First-principles data

Q: What does r2SCAN+rVV10 give for HfTiS6 (Pm)?
A: The elastic stiffness constant C44 is 20.9 GPa, the elastic stiffness constant C55 is 10.6 GPa, the elastic stiffness constant C66 is 35.9 GPa, the elastic stiffness constant C15 is -0.4 GPa, the elastic stiffness constant C25 is 0.6 GPa and the elastic stiffness constant C35 is 1.5 GPa.

Task: estimate the DFT-r2SCAN result for Ni7AsP2 (I4/mmm).
Answer: volume-normalized absorption cross section of a small nanosphere in water (400–700 nm) 20 μm²/μm³ and volume-normalized absorption cross section of a small nanosphere in water (700–1350 nm) 5.5 μm²/μm³

Task: estimate the r2SCAN + spin-orbit coupling result for n-type carriers in MgZnTe2 (P-4m2).
Answer: thermopower at 300 K for a doping level of 1e+18 cm⁻³ -267 μV/K, thermopower at 300 K for a doping level of 1e+19 cm⁻³ -106 μV/K and thermopower at 300 K for a doping level of 1e+20 cm⁻³ -61 μV/K

Q: What does DFT-HSE06 give for TlCdInI6 (P312)?
A: The average volume per atom is 44 A^3/atom.

Task: estimate the r2SCAN+rVV10 result for Cs2CrNp2S6 (C2/m).
Answer: E_f -1.6 eV/atom

Task: estimate the DFT-r2SCAN result for Ag2Cr2RhS6 (C2/m).
Answer: elastic stiffness constant C46 0.7 GPa

Q: What does DFT-r2SCAN give for Ti5Bi2 (C2/m)?
A: The maximum sphere-projected spin moment is 1.02 μB.

Q: What does DFT-HSE06 give for CuCoCrO4 (P4122)?
A: The computed band gap is 1.2 eV.

Q: What does r2SCAN+U give for CsNa2MoF6 (P21/c)?
A: The μ0M is 0.21 T.

Task: estimate the HSE06 + spin-orbit coupling result for holes in Ca6Ge2O (Fm-3m).
Answer: peak thermoelectric power factor per relaxation time at 300 K 15 ×10¹⁰ W/(m K² s), peak thermoelectric power factor per relaxation time at 600 K 34 ×10¹⁰ W/(m K² s) and peak thermoelectric power factor per relaxation time at 900 K 48 ×10¹⁰ W/(m K² s)

Q: What does r2SCAN+rVV10 give for F-43m ZnS(100) on Cmcm Ta3N5(110)?
A: The work of separation per unit area is 1.03 J m⁻², the closest atomic contact across the interface is 1.97 Å and the interface dipole barrier is 0.59 eV.

Q: What does DFT-PBEsol give for HfZr2 (P6/mmm)?
A: The (ρλ)_ab is 14.18 10⁻¹⁶ Ω m² and the ρλ product along [001] is 13.36 10⁻¹⁶ Ω m².

Q: What does r2SCAN + spin-orbit coupling give for electrons in BiGaZrO5 (C2/c)?
A: The peak thermoelectric power factor per relaxation time at 300 K is 12 ×10¹⁰ W/(m K² s), the peak thermoelectric power factor per relaxation time at 600 K is 26 ×10¹⁰ W/(m K² s) and the peak thermoelectric power factor per relaxation time at 900 K is 35 ×10¹⁰ W/(m K² s).

Task: estimate the r2SCAN with HSE06 band edges result for Ge vacancy in MgGeP2 (I-42d) (remark: further charges may be stable).
Answer: ZPL energy for electron capture by the +1 charge state 1.50 eV, relaxation energy for electron capture in charge state +1 0.51 eV, average phonon energy for electron capture in charge state +1 23 meV, lower bound on the Huang–Rhys factor S for electron capture in charge state +1 21.9, classical electron capture barrier for charge state +1 0.48 eV and luminescence peak if a centre of charge +1 captures an electron radiatively 0.99 eV

Task: estimate the rMS-RPBEl result for Mg2ZnO3 (P-3m1).
Answer: E_f -2.1 eV/atom

Task: estimate the r2SCAN+rVV10 result for BaLaI5 (P21/m).
Answer: iodine 5p band centre (filled states only, valence band top at zero) -1.44 eV

Q: What does vdW-DF2 give for CaMg2Pt2 (I4/mmm)?
A: The E_f is -1.1 eV/atom.

Task: estimate the DFT-r2SCAN result for Mg2SeS (P3m1).
Answer: first-neighbor distance r(Mg–S) 2.45 Å and first-neighbor distance r(Mg–Se) 2.54 Å

Q: What does a dielectric-dependent hybrid + spin-orbit coupling give for the LaGaxY1−xO3 (x = 0.25)/SrHfO3 interface on a (001) BaHf0.25Ti0.75O3 substrate?
A: The hole barrier from LaGa0.25Y0.75O3 into SrHfO3 is 0.466 eV, the computed band gap of LaGa0.25Y0.75O3 is 6.407 eV and the computed band gap of SrHfO3 is 6.378 eV.

Task: estimate the DFT-HSE06 result for H(i) in Na2Cu2ZrS4 (C2/m).
Answer: (+1/0) thermodynamic transition level above the valence band edge 0.72 eV and (+1/0) thermodynamic transition level below the conduction band edge 0.01 eV

Q: What does DFT-r2SCAN give for Pd6Cu5Ga (Cmmm)?
A: The Drude plasma energy ħΩ_p is 5.41 eV, the Fermi velocity vF (rms) is 8.40 ×10⁵ m/s, the ρλ is 14.4 ×10⁻¹⁶ Ω m², the smallest principal plasma frequency is 5.24 eV, the maximum plasma frequency is 5.56 eV and the resistivity–mean free path product along the best axis is 13.6 ×10⁻¹⁶ Ω m².

Task: estimate the r2SCAN shifted to the HSE06 gap + spin-orbit coupling result for YbClF (P4/nmm).
Answer: no(589 nm) 2.02 and refractive index nc at 589 nm 1.89

Q: What does PET-OMat-S (machine-learned potential) give for In2Al2N3As (Cmm2)?
A: The minimum optical phonon frequency ω_min at the Γ point (imaginary modes negative) is 81.72 cm-1.

Q: What does HISS+SOC give for Ba6MgZnS8 (R32)?
A: The C33 is 75.77 GPa, the C44 is 20.96 GPa, the ν (Hill average) is 0.268, the longitudinal wave velocity of the polycrystalline aggregate is 4.321 km/s, the shear sound speed (polycrystalline) is 2.433 km/s and the elastic-constant Debye temperature TD is 261.3 K.

Task: estimate the r2SCAN+rVV10 result for K2ZrBr2Cl4 (C2/m).
Answer: EFG tensor eigenvalue Vzz for K 0.33 ×10²¹ V/m², K-site field-gradient asymmetry parameter 0.93, K NQCC (absolute value) 0.480 MHz, position of the highest-frequency peak in the potassium NQR spectrum 0.273 MHz, EFG tensor eigenvalue Vzz for Zr 3.72 ×10²¹ V/m² and Zr-site field-gradient asymmetry parameter 0.24

Task: estimate the DFT-PBEsol result for LiTl4Br3I2 (C2/m) (remark: without LO-TO splitting).
Answer: highest Γ-point phonon frequency 352 cm-1

Q: What does DFT-r2SCAN give for Va(Cu)^{0} in Au7Cu2 (P-62m) (27-atom cell)?
A: The avg. 1NN radial relaxation around the defect (+ outward, − inward) is 0.004 Å and the largest displacement magnitude among host-lattice atoms is 0.142 Å.

Q: What does r2SCAN+rVV10 give for Pt2SbS6 (C2/m)?
A: The ⟨q_Bader⟩(Pt) is 0.53 e, the ⟨q_Bader⟩(Sb) is 1.44 e and the ⟨q_Bader⟩(S) is -0.42 e.

Q: What does DFT-r2SCAN give for Ru substituting for Co in Ti2Co6B (Fm-3m) (1 in 24) (remark: doubtful)?
A: The density of states within about 0.4 eV of the Fermi energy is 0.414 states/eV per atom, the spin polarisation in the vicinity of the Fermi level is -59.14 %, the cell spin magnetic moment is 12.35 μB and the highest spin moment of any atom is 0.967 μB.

Q: What does DFT-r2SCAN give for scandium tellurate (Sc2TeO6) (P321) (at 600 K)?
A: The median mean free path (MFP) of heat-conducting phonons is 27 nm, the median group velocity vg of the heat carriers is 3.4 km/s and the median lifetime of heat-carrying phonons is 6.7 ps.

Q: What does DFT-r2SCAN give for Hf5Sb (C2/m)?
A: The interband imaginary permittivity ε″ at 0.5 eV is 60, the interband imaginary permittivity ε″ at 0.75 eV is 47, the interband imaginary permittivity ε″ at 1 eV is 41, the interband imaginary permittivity ε″ at 1.25 eV is 33, the interband imaginary permittivity ε″ at 1.5 eV is 28 and the interband imaginary permittivity ε″ at 2 eV is 22.

Q: What does DD-RSH-CAM give for Va(Se) in 2H-molybdenum diselenide?
A: The (0/-1) thermodynamic transition level above the valence band edge is 0.76 eV and the (0/-1) thermodynamic transition level below the conduction band edge is 0.62 eV.